Calculated properties

* Ca2PtIn in Amm2: r2SCAN number of electrons in occupied 5d states per Pt atom 9.4, centroid of the occupied Pt 5d PDOS (EF = 0) -2.87 eV, number of electrons in occupied 5s states per In atom 1.6, centroid of the occupied In 5s PDOS (EF = 0) -5.67 eV, number of electrons in occupied 5p states per In atom 2.9, centroid of the occupied In 5p PDOS (EF = 0) -2.04 eV
* Sr2SnTeSe5 in Cmc21: r2SCAN+rVV10 number of electrons in occupied 4p states per Se atom 4.8, centroid of the occupied Se 4p PDOS (EF = 0) -2.93 eV
* Ta6NbW3 in P21/m: r2SCAN number of electrons in occupied 5d states per Ta atom 4.0, centroid of the occupied Ta 5d PDOS (EF = 0) -1.95 eV, number of electrons in occupied 4d states per Nb atom 4.3, centroid of the occupied Nb 4d PDOS (EF = 0) -1.73 eV, number of electrons in occupied 5d states per W atom 5.0, centroid of the occupied W 5d PDOS (EF = 0) -2.02 eV
* Nb2As in Pnma: r2SCAN number of electrons in occupied 4d states per Nb atom 4.4, centroid of the occupied Nb 4d PDOS (EF = 0) -2.80 eV, number of electrons in occupied 4s states per As atom 1.4, centroid of the occupied As 4s PDOS (EF = 0) -12.77 eV, number of electrons in occupied 4p states per As atom 3.5, centroid of the occupied As 4p PDOS (EF = 0) -5.08 eV
* FeInAlF6 in C2: r2SCAN+U number of electrons in occupied 3d states per Fe atom 6.1, DOS-weighted average of E − E_VBM over occupied Fe 3d states -3.28 eV, number of electrons in occupied 5s states per In atom 1.9, DOS-weighted average of E − E_VBM over occupied In 5s states -1.60 eV, number of electrons in occupied 5p states per In atom 0.3, DOS-weighted average of E − E_VBM over occupied In 5p states -5.37 eV
* K2PuCl6 in C2/m: r2SCAN+U number of electrons in occupied 3p states per K atom 6.0, DOS-weighted average of E − E_VBM over occupied K 3p states -11.77 eV, number of electrons in occupied 6d states per Pu atom 2.3, number of electrons in occupied 5f states per Pu atom 4.8, DOS-weighted average of E − E_VBM over occupied Pu 5f states -1.46 eV, number of electrons in occupied 3p states per Cl atom 5.4
* La2RhIrB2N2 in P-4m2: r2SCAN number of electrons in occupied 5d states per La atom 1.6, centroid of the occupied La 5d PDOS (EF = 0) -3.40 eV, number of electrons in occupied 4f states per La atom 0.2, centroid of the occupied La 4f PDOS (EF = 0) -2.69 eV, number of electrons in occupied 4d states per Rh atom 8.2, centroid of the occupied Rh 4d PDOS (EF = 0) -2.93 eV
* La5Ge3F in I4/mcm: r2SCAN number of electrons in occupied 5d states per La atom 2.0, centroid of the occupied La 5d PDOS (EF = 0) -1.87 eV, number of electrons in occupied 4f states per La atom 0.2, centroid of the occupied La 4f PDOS (EF = 0) -1.54 eV, number of electrons in occupied 4s states per Ge atom 1.4, centroid of the occupied Ge 4s PDOS (EF = 0) -7.96 eV
* Zr4MnGa3 in Pmm2: r2SCAN number of electrons in occupied 4d states per Zr atom 3.0, centroid of the occupied Zr 4d PDOS (EF = 0) -1.53 eV, number of electrons in occupied 3d states per Mn atom 5.6, centroid of the occupied Mn 3d PDOS (EF = 0) -2.74 eV, number of electrons in occupied 4s states per Ga atom 1.1, centroid of the occupied Ga 4s PDOS (EF = 0) -6.64 eV
* BaZn6Ga12 in R-3m: r2SCAN number of electrons in occupied 4p states per Ga atom 2.3, centroid of the occupied Ga 4p PDOS (EF = 0) -3.66 eV
* ZrBi4 in I-42m: r2SCAN+rVV10 number of electrons in occupied 4d states per Zr atom 3.1, centroid of the occupied Zr 4d PDOS (EF = 0) -1.93 eV, number of electrons in occupied 6s states per Bi atom 1.8, centroid of the occupied Bi 6s PDOS (EF = 0) -10.80 eV, number of electrons in occupied 6p states per Bi atom 3.2, centroid of the occupied Bi 6p PDOS (EF = 0) -2.54 eV
* Y2Co14Ga3 in R3m: r2SCAN number of electrons in occupied 4p states per Ga atom 2.7, centroid of the occupied Ga 4p PDOS (EF = 0) -3.57 eV
* KPb2(CO3)2F in P63/mmc: r2SCAN+rVV10 number of electrons in occupied 2p states per C atom 1.4, DOS-weighted average of E − E_VBM over occupied C 2p states -5.75 eV, number of electrons in occupied 2p states per O atom 4.8, DOS-weighted average of E − E_VBM over occupied O 2p states -3.02 eV, number of electrons in occupied 2p states per F atom 5.6, DOS-weighted average of E − E_VBM over occupied F 2p states -3.23 eV
* Pr2Pd2In in P4/mbm: r2SCAN number of electrons in occupied 5p states per In atom 2.1, centroid of the occupied In 5p PDOS (EF = 0) -1.91 eV
* Ta5Ir4Au in P4/mmm: r2SCAN number of electrons in occupied 5d states per Ta atom 4.0, centroid of the occupied Ta 5d PDOS (EF = 0) -2.82 eV, number of electrons in occupied 5d states per Ir atom 7.9, centroid of the occupied Ir 5d PDOS (EF = 0) -3.44 eV, number of electrons in occupied 5d states per Au atom 9.5, centroid of the occupied Au 5d PDOS (EF = 0) -5.53 eV
* Tl4Nd3TmS8 in R-3m: r2SCAN+rVV10 number of electrons in occupied 6s states per Tl atom 1.9, DOS-weighted average of E − E_VBM over occupied Tl 6s states -4.54 eV, number of electrons in occupied 6p states per Tl atom 0.9, number of electrons in occupied 5d states per Nd atom 1.8, number of electrons in occupied 5d states per Tm atom 1.8, number of electrons in occupied 3p states per S atom 4.7